Crystal	Symmetry	Case	Theory	Result
NaBi2TaO6	R3	-	SevenNet-l3i5 (machine-learned potential)	lowest zone-center optical phonon frequency (negative if imaginary) 79.76 cm⁻¹
ordered GaAs0.25P0.25Sb0.5	I-4	uniaxial [100] strain of +1.5%	DFT-PBEsol	lowest zone-center optical phonon frequency (negative if imaginary) 63.35 cm⁻¹
BaIr2BAs	I4mm	-	DFT-PBEsol	lowest zone-center optical phonon frequency (negative if imaginary) 83.27 cm⁻¹; basal-plane ρe-ph at 300 K 42.26 μΩ·cm; phonon-induced electrical resistivity in the c direction at 300 K 34.76 μΩ·cm; dimensionless electron–phonon coupling λel-ph 0.250; conduction-electron mean free path at 300 K 8.241 nm
CuSiSO2	Pmc2_1	at a pressure of 2 GPa	rVV10	lowest zone-center optical phonon frequency (negative if imaginary) 66.10 cm⁻¹
Nb2Mo3	R-3m	at a pressure of 4 GPa	DFT-HSE06	lowest zone-center optical phonon frequency (negative if imaginary) 211.1 cm⁻¹
W4Mo3	R-3m	-	DFT-PBEsol	lowest zone-center optical phonon frequency (negative if imaginary) 141.2 cm⁻¹; basal-plane ρe-ph at 300 K 5.821 μΩ·cm; phonon-induced electrical resistivity in the c direction at 300 K 5.650 μΩ·cm; dimensionless electron–phonon coupling λel-ph 0.331; conduction-electron mean free path at 300 K 14.65 nm
CaCuO2	P4/mmm	uniaxial [110] strain of -0.75%	DFT-HSE06	lowest zone-center optical phonon frequency (negative if imaginary) 161.6 cm⁻¹
ZrTiFeAl3	R3m	-	PET-OMat-S (machine-learned potential)	lowest zone-center optical phonon frequency (negative if imaginary) 71.45 cm⁻¹